DFT results

CaB2N2H10 in C2 | DFT-r2SCAN | powder SHG coefficient 0.32 pm/V | maximum second-order NLO coefficient d for co-polarized fundamental and SH waves 0.46 pm/V | Miller's delta 0.054 pm/V
HfOS (hafnium oxysulfide) in P213, No. 198 | DFT-r2SCAN | powder SHG coefficient 13.9 pm/V | maximum second-order NLO coefficient d for co-polarized fundamental and SH waves 19.0 pm/V | real part of the refractive index 2.554 | Miller's delta 0.083 pm/V
CsNO2 (caesium nitrite) in P3121, No. 152 | DFT-r2SCAN | powder SHG coefficient 0.14 pm/V | maximum second-order NLO coefficient d for co-polarized fundamental and SH waves 0.21 pm/V | Miller's delta 0.049 pm/V
Zn3Sr4F14 in P-62m, No. 189 | DFT-r2SCAN | powder SHG coefficient 0.03 pm/V | maximum second-order NLO coefficient d for co-polarized fundamental and SH waves 0.05 pm/V | Miller's delta 0.014 pm/V
NH4BePO4 in Pna21 | DFT-r2SCAN | powder SHG coefficient 0.30 pm/V | maximum second-order NLO coefficient d for co-polarized fundamental and SH waves 0.42 pm/V | Miller's delta 0.096 pm/V
Ca2InAlS5 in Cmc21 | DFT-r2SCAN | powder SHG coefficient 2.93 pm/V | maximum second-order NLO coefficient d for co-polarized fundamental and SH waves 5.06 pm/V | Miller's delta 0.032 pm/V
BeHg3S4 in I-42m, No. 121 | DFT-r2SCAN | powder SHG coefficient 45.1 pm/V | maximum second-order NLO coefficient d for co-polarized fundamental and SH waves 61.6 pm/V | Miller's delta 0.136 pm/V
HfBi2CaO6 in R3, No. 146 | DFT-r2SCAN | powder SHG coefficient 8.12 pm/V | maximum second-order NLO coefficient d for co-polarized fundamental and SH waves 10.9 pm/V | Miller's delta 0.125 pm/V